Simulation summary

LiTl2TiCl6 [R-3], Pb substituting for Tl, 1 in 8 | r2SCAN meta-GGA (remark: doubtful: the run may have ended in a false, metastable or unconverged electronic or spin state) | near-Fermi-level density of states (DOS, window half-width ≈ 0.4 eV) 0.225 states/eV per atom | spin polarisation near the Fermi level 99.82 % | largest atomic spin magnetic moment 1.069 μB